First-principles data

formula	space group	theory	remark	mixing energy relative to ZrIBr2 and ZrClBr2 in the Ama2 structure [meV/atom]
ordered ZrI0.5Cl0.5Br2	Pm	OFR2	doubtful: it includes the strain energy of another functional's geometry	-3.548